{"formula": "cobalt tin fluoride (CoSnF6)", "sg": "I4/m", "case": "spins antiparallel between neighbouring (110) planes", "xc": "HSE", "largest spin moment on one atom [μB]": 2.730}